Computed values

- rhombohedral Fe₂Co₃ in #166: r²SCAN electrons per atom (filled shells, Fe 3d) 6.7, band centre from the Fermi level (filled shells, Fe 3d) -3.23 eV, electrons per atom (filled shells, Co 3d) 7.7, band centre from the Fermi level (filled shells, Co 3d) -3.01 eV
- monoclinic HfAu₆Zn in #12: r²SCAN electrons per atom (filled shells, Hf 5d) 3.2, band centre from the Fermi level (filled shells, Hf 5d) -3.44 eV, electrons per atom (filled shells, Au 5d) 9.7, band centre from the Fermi level (filled shells, Au 5d) -4.94 eV, electrons per atom (filled shells, Zn 3d) 10, band centre from the Fermi level (filled shells, Zn 3d) -7.67 eV